{"compound": "GeSbTe3", "space_group": "R-3, #148", "method": "r²SCAN+rVV10", "energy above the convex hull [meV per atom]": 0.0, "cohesive energy per atom [eV per atom]": 2.98, "ρ_calc [g cm⁻³]": 5.86, "ΔH_f (incl. SOC) [eV per atom]": -0.103}
{"compound": "TlGaSiO4", "space_group": "P31c", "method": "r²SCAN", "energy above the convex hull [meV per atom]": 0.0, "cohesive energy per atom [eV per atom]": 5.23, "ρ_calc [g cm⁻³]": 5.64, "ΔH_f (incl. SOC) [eV per atom]": -2.210}
{"compound": "Na8TiAs4", "space_group": "Fd-3m, #227", "method": "r²SCAN", "energy above the convex hull [meV per atom]": 0.0, "cohesive energy per atom [eV per atom]": 2.59, "ρ_calc [g cm⁻³]": 2.73}
{"compound": "Li2TiSe3", "space_group": "C2/m, #12", "method": "r²SCAN", "energy above the convex hull [meV per atom]": 0.0, "cohesive energy per atom [eV per atom]": 3.93, "ρ_calc [g cm⁻³]": 4.32}
{"compound": "TiSnO4", "space_group": "Cm, #8", "method": "r²SCAN", "energy above the convex hull [meV per atom]": 34, "cohesive energy per atom [eV per atom]": 5.78, "ρ_calc [g cm⁻³]": 5.64, "ΔH_f (incl. SOC) [eV per atom]": -2.559}
{"compound": "LaMnO4", "space_group": "I41/amd, #141", "method": "r²SCAN+U", "energy above the convex hull [meV per atom]": 77, "ρ_calc [g cm⁻³]": 4.78}
{"compound": "Rb6BaBr8", "space_group": "Fm-3m, #225", "method": "r²SCAN+rVV10", "energy above the convex hull [meV per atom]": 37, "cohesive energy per atom [eV per atom]": 3.33, "ρ_calc [g cm⁻³]": 3.32}
{"compound": "C10H5Cl2NO2", "space_group": "P-1, #2", "method": "r²SCAN+rVV10", "energy above the convex hull [meV per atom]": 262, "cohesive energy per atom [eV per atom]": 5.32, "ρ_calc [g cm⁻³]": 1.82}
{"compound": "C30H24O4P2", "space_group": "P-1, #2", "method": "r²SCAN+rVV10", "energy above the convex hull [meV per atom]": 178, "cohesive energy per atom [eV per atom]": 5.26, "ρ_calc [g cm⁻³]": 1.41}
{"compound": "Cs2SbCl7", "space_group": "Fm-3m", "method": "r²SCAN+rVV10", "energy above the convex hull [meV per atom]": 76, "cohesive energy per atom [eV per atom]": 2.86, "ρ_calc [g cm⁻³]": 3.31, "ΔH_f (incl. SOC) [eV per atom]": -1.504}
{"compound": "SmEr3S6", "space_group": "P21/m, #11", "method": "r²SCAN", "remark": "4f levels left out", "energy above the convex hull [meV per atom]": 0.0, "ρ_calc [g cm⁻³]": 6.12}
{"compound": "Rb3ClF2", "space_group": "Immm, #71", "method": "r²SCAN+rVV10", "energy above the convex hull [meV per atom]": 37, "cohesive energy per atom [eV per atom]": 3.60, "ρ_calc [g cm⁻³]": 3.37}
{"compound": "fluorite-type SrF2", "experimental value": "cohesive energy 368.3 kcal/mol, density 4.2 g/cm³", "method": "r²SCAN", "energy above the convex hull [meV per atom]": 0.0, "cohesive energy per atom [eV per atom]": 5.42, "ρ_calc [g cm⁻³]": 4.30}
{"compound": "Bi8Ti4O21", "space_group": "C2, #5", "method": "r²SCAN", "energy above the convex hull [meV per atom]": 5, "cohesive energy per atom [eV per atom]": 4.95, "ρ_calc [g cm⁻³]": 8.29, "ΔH_f (incl. SOC) [eV per atom]": -1.902}
{"compound": "Fr2NaScCl6", "space_group": "Fm-3m", "method": "r²SCAN+rVV10", "energy above the convex hull [meV per atom]": 0.0, "ρ_calc [g cm⁻³]": 4.19, "ΔH_f (incl. SOC) [eV per atom]": -2.453}
{"compound": "KFeHBP2O9", "space_group": "P-1, #2", "experimental value": "density 3.031 g/cm³ (triclinic, single crystal, calculated from X-ray cell)", "method": "r²SCAN+U", "energy above the convex hull [meV per atom]": 0.0, "ρ_calc [g cm⁻³]": 3.03}